Simulation summary

[r2SCAN meta-GGA] NaBa₂Sr₂B₃N₆ (Fmmm, No. 69): conventional cell volume = 915.9 Å³, number of atoms in the cell = 56, volume per atom = 16.36 Å³
[rev-vdW-DF2] BeCl₂ (P-3m1, No. 164): conventional cell volume (Z = 1) = 51.70 Å³
[r²SCAN+D4] LiAl(CN2)2 (I-42d): conventional cell volume (32 atoms) = 396.2 Å³
[rVV10] P2Se (P21/m): conventional cell volume (6 atoms) = 134.4 Å³
[Tersoff (force field)] SiO₂ (C2, No. 5): conventional cell volume (24 atoms) = 447.5 Å³
[r2SCAN meta-GGA] RaSrY₄O₈ (Pmc2₁, No. 26): conventional cell volume = 431.2 Å³, number of formula units Z = 2, volume per atom = 15.40 Å³
[HSE06 hybrid DFT] Cr₃Zn (Cmmm, No. 65): conventional cell volume (Z = 2) = 93.92 Å³, volume per atom = 11.74 Å³
[DFT (PBEsol)] PbSi₃Ge₄ (P3m1, No. 156): conventional cell volume = 187.5 Å³, number of formula units Z = 1
[r2SCAN meta-GGA] Zr₂NiSbP (P6₃/mmc, No. 194): conventional cell volume = 184.3 Å³, number of atoms in the cell = 10
[r2SCAN meta-GGA] TaNbRe₄Mo₂ (P-4m2, No. 115): conventional cell volume = 125.3 Å³, number of formula units Z = 1
[r²SCAN+rVV10] YGaTe (P4/nmm): conventional cell volume (6 atoms) = 154.3 Å³
[MACE-MPA-0 (machine-learned potential)] NbO2 (I41/amd): conventional cell volume (12 atoms) = 154.0 Å³
[r2SCAN meta-GGA] Hf₃InB₄ (P-6m2, No. 187): conventional cell volume = 103.0 Å³, number of formula units Z = 1, volume per atom = 12.88 Å³
[optB88-vdW] LiCd₂InTe₂Se₂ (Fmm2, No. 42): conventional cell volume = 1012 Å³, number of formula units Z = 4, volume per atom = 31.62 Å³
[r²SCAN+rVV10] KLiScCl₅ (C2/c, No. 15): conventional cell volume (32 atoms) = 825.0 Å³
[r2SCAN meta-GGA] LaCrOSe2 (C2/m): conventional cell volume = 383.2 Å³, number of formula units Z = 4, volume per atom = 19.16 Å³
[DFT (PBEsol)] Zr (Fm-3m): conventional cell volume = 88.99 Å³, number of atoms in the cell = 4, volume per atom = 22.25 Å³
[r²SCAN+D3(BJ)-ATM] white P (P-1, No. 2): conventional cell volume (24 atoms) = 629.0 Å³
[DFT (PBEsol)] CaLaZnIn (Imm2, No. 44): conventional cell volume = 214.5 Å³, number of atoms in the cell = 8
[SevenNet-l3i5 (machine-learned potential)] Sc3GaAl4O12 (R3): conventional cell volume (hexagonal axes, Z = 3) = 594.0 Å³
[r2SCAN meta-GGA] Na₄FeO₃ (Cc, No. 9): conventional cell volume = 466.9 Å³, number of formula units Z = 4
[r²SCAN+rVV10] WSSe (R3m, No. 160): conventional cell volume (hexagonal axes, Z = 3) = 174.2 Å³
[r2SCAN meta-GGA] BaCrAs (P4/nmm, No. 129): conventional cell volume (6 atoms) = 156.5 Å³
[optB86b-vdW] Ca3Cu2S2F4 (I4/mmm): conventional cell volume = 319.4 Å³, number of formula units Z = 2, volume per atom = 14.52 Å³